formula & symmetry & system & theory & result \\
\hline
Ba4CaTiNb2O12 & R-3m & - & Meep, on r²SCAN with the gap of HSE06 & wire-grid PER at 193 nm 48.3 dB; 193 nm transmittance as a wire-grid polarizer 28 % \\
Zn4B6O13 & I-43m & electrons & HSE06+SOC & Seebeck coefficient S at T = 900 K and doping concentration 1e+18 cm⁻³ -583 μV K⁻¹; Seebeck coefficient S at T = 900 K and doping concentration 1e+19 cm⁻³ -386 μV K⁻¹; Seebeck coefficient S at T = 900 K and doping concentration 1e+20 cm⁻³ -197 μV K⁻¹; Seebeck coefficient S at T = 900 K and doping concentration 1e+21 cm⁻³ -58 μV K⁻¹ \\
BeF$_4$KLi & P6$_3$, #173 & - & r²SCAN & maximum squared thickness-shear coupling factor 1.2 %; maximum e$_{31}$,f 0.13 C/m²; maximum thin-film energy harvesting figure of merit 0.41 GPa \\
AsS$_3$Zn & C2/m, #12 & - & r²SCAN+D3(BJ) & E$_f$ -0.38 eV per atom \\
F$_3$K$_2$NbO$_2$ & Pnma, #62 & - & r²SCAN & elastic shear modulus 24.2 GPa; elastic modulus (E) 59.6 GPa; Poisson's ratio 0.23; theoretical density 3.36 g/cc; bulk modulus of elasticity 35.8 GPa; universal anisotropy 0.22 \\
Ag$_2$Br$_2$ClRb & P2$_1$/m, #11 & - & r²SCAN+rVV10 & ⟨q$_{Bader}$⟩(Rb) 0.87 e; ⟨q$_{Bader}$⟩(Ag) 0.44 e; ⟨q$_{Bader}$⟩(Br) -0.53 e; ⟨q$_{Bader}$⟩(Cl) -0.69 e \\
ordered InP$_{0.5}$As$_{0.5}$(100) slab & Pca2$_1$, #29 & film 10.9 angstroms in thickness & GGA-PBEsol & calculated lowest direct band-gap energy E$_{dir}$ 0.496 eV \\
CdGe$_3$La$_2$ & Pnma, #62 & - & GGA-PBEsol & magnetic moment 0.00 μB per atom \\